Calculated properties

Sr3TaP4 (Pnma) by r2SCAN+rVV10 => tantalum electric field gradient (V$_{zz}$) 14.1 ×10²¹ V/m², η of the EFG at Ta 0.61, magnitude of C$_{Q}$(Ta) 1082 MHz, highest pure quadrupole resonance frequency of tantalum 223 MHz